First-principles data

Task: estimate the r2SCAN result for LaSc2Au3 (P4/mmm).
Answer: bulk modulus 97.1 GPa

Q: What does r2SCAN give for Sc9Mg3O2 (P-3m1)?
A: The bulk modulus is 72.4 GPa.